At the PET-OMat-S (machine-learned potential) level, zinc hafnium nitride (ZnHfN2) (space group R-3m, No. 166) shows a unit cell volume (hexagonal axes, Z = 3) of 167.8 Å³.
According to DFT (r2SCAN), W2AlC (space group P63/mmc) has a cell volume (8 atoms) of 105.3 Å³.
At the MACE-MPA-0+D3(BJ) (machine-learned potential) level, CaTiSiGeO7 (space group P1, No. 1) shows a cell volume (Z = 1) of 133.2 Å³.
At the PET-OMat-S (machine-learned potential) level, 4H-Cu (space group P6_3/mmc, No. 194) shows a cell volume of 47.18 Å³ and a number of atoms in the cell of 4.
According to DFT (r2SCAN), NaSbTe2 (space group R-3m) has a unit cell volume (hexagonal axes) of 380.3 Å³ and a number of formula units Z of 3.
At the DFT (r2SCAN) level, AlTi2Nb26S48 (space group P-31m) shows a conventional cell volume (77 atoms) of 1444 Å³.
At the DFT (PBEsol) level, Lu3CP (space group Cmcm) shows a conventional cell volume of 367.9 Å³ and a number of formula units Z of 4.
At the DFT (r2SCAN) level, yttrium chromium fluoride (YCrF6) (space group R-3, No. 148) (remark: doubtful: two programs disagree under PBEsol) shows a unit cell volume (hexagonal axes) of 405.5 Å³ and a number of atoms in the cell of 24.
At the DFT (PBEsol) level, yttrium manganese aluminum silicide (Y3MnAl3Si2) (space group P-62m, No. 189) (remark: not the ground state) shows a volume of the conventional unit cell of 168.2 Å³ and a number of atoms in the cell of 9.
At the HSE06+D3 level, HfSnSe2S (space group Pnma) shows a volume of the unit cell (Z = 4) of 481.8 Å³.
At the MACE-MPA-0 (machine-learned potential) level, LiSiNO (space group Pmmn, No. 59) shows a unit cell volume of 63.72 Å³, a number of atoms in the cell of 8 and a volume per atom of 7.965 Å³.
According to DFT (LDA), titanium niobium selenide (TiNb3Se8) (space group P-3m1, No. 164) has a conventional cell volume of 241.2 Å³ and a number of atoms in the cell of 12.
At the r2SCAN+SOC level, intermetallic MoAgCu2 (space group Pmm2, No. 25) shows a unit cell volume (Z = 1) of 56.49 Å³.
At the HISS+SOC level, Ag2TiSeTe2 (space group Cmc21) shows a volume of the conventional unit cell (24 atoms) of 710.1 Å³.
At the DFT (PBEsol) level, ordered Hg0.75Zn0.25Se (space group I-42m, No. 121) shows a unit cell volume (16 atoms) of 432.5 Å³.
According to SevenNet-0 (machine-learned potential), intermetallic NbMo2Al (space group P4/mmm, No. 123) (remark: doubtful: it relaxed to a cell whose proportions differ from the given one's by over 8%) has a conventional cell volume (Z = 1) of 65.62 Å³.
At the PBE+D3(BJ) level, ReSSe (space group P-6m2, No. 187) shows a unit cell volume (Z = 2) of 107.0 Å³.
At the MACE-MPA-0 (machine-learned potential) level, Ba2Ag2SO3 (space group Fmmm) shows a unit cell volume (32 atoms) of 639.9 Å³.
At the DFT (PBEsol) level, cubic double perovskite Cs2AgInBr6 shows a unit cell volume (40 atoms) of 1303 Å³.
At the MACE-MPA-0 (machine-learned potential) level, niobium nickel silicide (Nb3NiSi4) (space group Pm, No. 6) shows a unit cell volume (8 atoms) of 116.8 Å³ and a volume per atom of 14.60 Å³.
According to DFT (PBEsol), lanthanum indium silicide (La3In2Si) (space group P-3m1, No. 164) has a conventional cell volume of 165.2 Å³ and a number of formula units Z of 1.
According to DFT (PBEsol), CdPb3SeTe3 (space group R3m, No. 160) has a volume of the conventional unit cell (hexagonal axes, 24 atoms) of 730.2 Å³.
At the EAM (force field) level, intermetallic Co3NiTi2 (space group Amm2, No. 38) shows a conventional cell volume (Z = 2) of 156.9 Å³.
According to hybrid DFT (HSE06), AlSiCN (space group Pmn2_1, No. 31) has a unit cell volume (8 atoms) of 82.80 Å³.